Within r2SCAN+rVV10, RhPtS₄ in C2/m is found to have a M_tot (monolayer) of 1 μB per formula unit, a layer thickness d (between outermost atomic centres) of 2.52 Å, a relaxation strain of the exfoliated layer of -1.3 %, an interlayer distance in the bulk crystal of 4.77 Å and a shortest interlayer contact distance d_min of 3.10 Å. Mn₂Te₂Se in R3̄m was studied in r2SCAN+rVV10, where its M_tot (monolayer) equals 8 μB per formula unit, its layer thickness d (between outermost atomic centres) equals 6.41 Å, its relaxation strain of the exfoliated layer equals -0.6 %, its interlayer distance in the bulk crystal equals 9.68 Å and its shortest interlayer contact distance d_min equals 3.97 Å. Within r2SCAN+rVV10, PtPdBa₄ in C2/m is found to have a M_tot (monolayer) of 0.40 μB per formula unit, a layer thickness d (between outermost atomic centres) of 3.31 Å, an interlayer distance in the bulk crystal of 7.52 Å and a shortest interlayer contact distance d_min of 4.86 Å.